Computed values

- CoCaN (space group P42/mmc): r²SCAN unit-cell volume 89.34 Å³, number of formula units Z 2
- Mg3P2 (space group Pn-3m): r²SCAN unit-cell volume (10 atoms) 214.0 Å³
- PbSe2 (space group Fd-3m): r²SCAN unit-cell volume 1424 Å³, number of formula units Z 16, volume per atom 29.66 Å³
- RbCNS (space group Pbcm): PBEsol unit-cell volume (Z = 4) 364.2 Å³
- InAl5Ag9 (space group R3): PBEsol unit-cell volume (hexagonal axes) 815.3 Å³, number of formula units Z 3, volume per atom 18.12 Å³
- SnIn2CdO6 (space group R-3): LDA unit-cell volume (hexagonal axes) 387.0 Å³, number of formula units Z 3
- HfSiC2 (space group P3m1): PET-OMat-S+D3(BJ) (machine-learned potential) unit-cell volume 155.7 Å³, number of formula units Z 3
- Ba2LaAcO4Br2 (space group Amm2): MACE-MPA-0 (machine-learned potential) unit-cell volume (Z = 2) 517.8 Å³
- PbSi3C3Sn (space group Pm): PBE unit-cell volume 260.7 Å³, number of formula units Z 2
- K4HClBr2 (space group P2/m): r²SCAN unit-cell volume 256.0 Å³, number of atoms in the cell 8
- Sc2AgNaTeSe3 (space group Pmmm): LDA unit-cell volume (Z = 1) 170.6 Å³
- CaInBr6 (space group Fm-3m): SCAN+rVV10 unit-cell volume 1326 Å³, number of atoms in the cell 32, volume per atom 41.45 Å³